First-principles data

r2SCAN gives TiV6Al2 in C2/m (remark: metallic, and in good metals electrons carry most of the heat) a ratio of bulk to shear moduli (K/G) of 1.80, a longitudinal sound velocity of 6.55 km/s, a transverse wave speed c_T of 3.70 km/s, an average acoustic velocity of 4.12 km/s, a Debye temperature of 503 K and a minimum lattice thermal conductivity κ_min of 1.3 W/m·K.